Simulation summary

| formula | space group | functional | result |
|---|---|---|---|
| tetragonal Pd4CuAl5 intermetallic | P4/mmm | r2SCAN | E_hull 28 meV atom⁻¹; cohesion energy 4.59 eV/atom; D(EF) 0.25 per eV per atom; unrenormalized Sommerfeld coefficient γ0 6.0 mJ/(mol K²); density 7.42 g/cm^3 |
| tetragonal Fe2Co2NiIrAl2 | P-4m2 | r2SCAN | E_hull 79 meV atom⁻¹; cohesion energy 5.18 eV/atom; D(EF) 0.37 per eV per atom; unrenormalized Sommerfeld coefficient γ0 7.04 mJ/(mol K²); density 9.08 g/cm^3; formation energy per atom including spin-orbit coupling -0.455 eV/atom |
| LaPtCuIn5 | Imm2 | r2SCAN | E_hull 61 meV atom⁻¹; cohesion energy 3.66 eV/atom; D(EF) 0.33 per eV per atom; unrenormalized Sommerfeld coefficient γ0 6.24 mJ/(mol K²); density 8.90 g/cm^3; formation energy per atom including spin-orbit coupling -0.473 eV/atom |
| rhombohedral Sr3Rh2Zn intermetallic | R-3c | r2SCAN | E_hull 42 meV atom⁻¹; cohesion energy 3.25 eV/atom; D(EF) 0.33 per eV per atom; unrenormalized Sommerfeld coefficient γ0 4.62 mJ/(mol K²); density 5.34 g/cm^3 |
| rhombohedral Ni2AgSn4 intermetallic | R-3m | r2SCAN | E_hull 13 meV atom⁻¹; cohesion energy 3.71 eV/atom; D(EF) 0.35 per eV per atom; unrenormalized Sommerfeld coefficient γ0 5.74 mJ/(mol K²); density 8.37 g/cm^3; formation energy per atom including spin-orbit coupling -0.104 eV/atom |
| tetragonal Y2Sc3 intermetallic | I4/mmm | r2SCAN | E_hull 79 meV atom⁻¹; cohesion energy 3.99 eV/atom; D(EF) 0.89 per eV per atom; unrenormalized Sommerfeld coefficient γ0 10.50 mJ/(mol K²); density 3.62 g/cm^3 |
| hexagonal ScPt2In intermetallic | P63/mmc | r2SCAN | E_hull 77 meV atom⁻¹; cohesion energy 5.39 eV/atom; D(EF) 0.49 per eV per atom; unrenormalized Sommerfeld coefficient γ0 4.60 mJ/(mol K²); density 12.27 g/cm^3; formation energy per atom including spin-orbit coupling -0.915 eV/atom |
| tetragonal hafnium rhodium carbide (Hf3Rh2C2) | I4/mmm | r2SCAN | E_hull 34 meV atom⁻¹; cohesion energy 7.43 eV/atom; D(EF) 0.19 per eV per atom; unrenormalized Sommerfeld coefficient γ0 3.08 mJ/(mol K²); density 12.83 g/cm^3; formation energy per atom including spin-orbit coupling -0.972 eV/atom |
| tetragonal V4Mo3Sn intermetallic | P4/mmm | r2SCAN | E_hull 61 meV atom⁻¹; cohesion energy 4.94 eV/atom; D(EF) 0.52 per eV per atom; unrenormalized Sommerfeld coefficient γ0 9.76 mJ/(mol K²); density 8.46 g/cm^3; formation energy per atom including spin-orbit coupling -0.088 eV/atom |
| tetragonal Sr2Pd3Ga4Al intermetallic | P-4m2 | r2SCAN | E_hull 81 meV atom⁻¹; cohesion energy 3.75 eV/atom; D(EF) 0.53 per eV per atom; unrenormalized Sommerfeld coefficient γ0 12.6 mJ/(mol K²); density 6.60 g/cm^3 |
| monoclinic Sc6SiSe3S2 | C2/m | r2SCAN | E_hull 12 meV atom⁻¹; cohesion energy 5.32 eV/atom; D(EF) 0.44 per eV per atom; unrenormalized Sommerfeld coefficient γ0 12.4 mJ/(mol K²); density 4.24 g/cm^3 |
| cubic TiFe4Au intermetallic | F-43m | r2SCAN | E_hull 69 meV atom⁻¹; cohesion energy 4.57 eV/atom; D(EF) 0.47 per eV per atom; unrenormalized Sommerfeld coefficient γ0 6.66 mJ/(mol K²); density 9.64 g/cm^3; formation energy per atom including spin-orbit coupling -0.120 eV/atom |
| LaFeSb2 | Pmma | r2SCAN | E_hull 78 meV atom⁻¹; cohesion energy 4.12 eV/atom; D(EF) 0.40 per eV per atom; unrenormalized Sommerfeld coefficient γ0 3.76 mJ/(mol K²); density 7.11 g/cm^3; formation energy per atom including spin-orbit coupling -0.701 eV/atom |
| cubic Zn7In intermetallic | Fm-3m | r2SCAN | E_hull 102 meV atom⁻¹; cohesion energy 1.49 eV/atom; D(EF) 0.31 per eV per atom; unrenormalized Sommerfeld coefficient γ0 5.92 mJ/(mol K²); density 7.51 g/cm^3 |
| monoclinic thallium palladium fluoride (TlPd2F8) | C2/c | r2SCAN | E_hull 99 meV atom⁻¹; cohesion energy 3.13 eV/atom; D(EF) 0.20 per eV per atom; unrenormalized Sommerfeld coefficient γ0 5.2 mJ/(mol K²); density 5.53 g/cm^3; formation energy per atom including spin-orbit coupling -1.546 eV/atom |
| rhombohedral MoPd3 intermetallic | R-3m | r2SCAN | E_hull 54 meV atom⁻¹; cohesion energy 4.51 eV/atom; D(EF) 1.17 per eV per atom; unrenormalized Sommerfeld coefficient γ0 11.08 mJ/(mol K²); density 11.51 g/cm^3 |